{"formula": "LiScTeSe", "sg": "No. 156", "xc": "DD-r²SCANH with spin-orbit coupling", "DD-r²SCANH direct–fundamental gap difference Eg,dir − Eg [eV]": 0.45}
{"formula": "BaRuAuP", "sg": "No. 129", "xc": "r2SCAN meta-GGA", "average net Bader charge per Ba atom [e]": 1.30, "average net Bader charge per Ru atom [e]": -0.13, "average net Bader charge per Au atom [e]": -0.52, "average net Bader charge per P atom [e]": -0.66}
{"formula": "RbAgBi2Br8", "sg": "No. 2", "xc": "r²SCAN+rVV10", "out-of-plane distance between a layer's outermost nuclei [Å]": 3.42, "interlayer distance in the bulk crystal [Å]": 6.11, "min. interlayer contact length [Å]": 3.75}
{"formula": "CuMnPO5", "sg": "No. 2", "xc": "MACE-MPA-0 (machine-learned potential)", "Voigt–Reuss–Hill shear modulus [GPa]": 32.08, "Young's modulus (Voigt–Reuss–Hill average) [GPa]": 85.29, "VRH Poisson's ratio": 0.329, "polycrystalline P-wave velocity [km s⁻¹]": 5.594, "S-wave velocity of the polycrystalline material [km s⁻¹]": 2.823, "Debye characteristic temperature from elastic data [K]": 413.5}
{"formula": "Y11Ir4Zn9", "sg": "Cmmm", "case": "193Ir Mössbauer spectrum", "xc": "r2SCAN meta-GGA", "Ir Mössbauer isomer shift with respect to iridium metal [mm/s]": 2.14}
{"formula": "ZnSn2Se4", "sg": "C2", "xc": "r²SCAN+rVV10", "enthalpy of formation [eV per atom]": -0.5}
{"formula": "P63/mcm Hf5Si3(10-10) on R-3 ZnSnF6(01-12)", "xc": "r²SCAN+rVV10", "shortest nearest-neighbor distance across the interface [Å]": 2.07, "dipole-induced potential shift at the interface [eV]": -2.45}
{"formula": "RbHgScF6", "sg": "No. 149", "xc": "HISS+SOC", "wavenumber of the lowest-lying optical phonon at the Brillouin zone centre (negative if imaginary) [1/cm]": 52.42}
{"formula": "Y3InO6", "sg": "No. 148", "case": "T = 300 K", "xc": "r2SCAN meta-GGA", "median phonon MFP for thermal transport [nm]": 99, "median speed of heat-carrying phonons [km s⁻¹]": 3.2, "median lifetime of heat-carrying phonons [ps]": 27}
{"formula": "K3CeY3Se8", "sg": "No. 166", "xc": "r²SCAN+rVV10 shifted to the HSE06 gap", "refractive index n (λ → ∞)": 2.28, "ε_inf": 5.19, "index of refraction n for 589 nm light": 2.50, "optical anisotropy Δn in the long-wavelength limit": 0.201, "refractive-index anisotropy at 589 nm": 0.351, "direct absorption onset at α = 1 μm⁻¹ [eV]": 2.42}
{"formula": "Pb3SnTe4", "sg": "No. 221", "case": "(210) surface, terminated by PbSnTe2 over Pb2Te2, from the bulk band edges", "xc": "HSE06 hybrid DFT", "surface electron affinity [eV]": 3.7}
{"formula": "CaF2 (calcium difluoride)", "sg": "No. 62", "case": "O dopant on a F site, crystallographic site 4c, frac. coords. [0.48, 0.25, 0.84]", "xc": "r²SCAN with HSE06 band edges", "transition level ε(2+/+) measured from the VBM [eV]": 1.03, "transition level ε(2+/+) measured down from the CBM [eV]": 8.99, "transition level ε(+/0) measured from the VBM [eV]": 1.71, "donor ionization energy (+/0) [eV]": 8.31, "acceptor ionization energy (0/-) [eV]": 4.25, "transition level ε(0/-) measured down from the CBM [eV]": 5.77}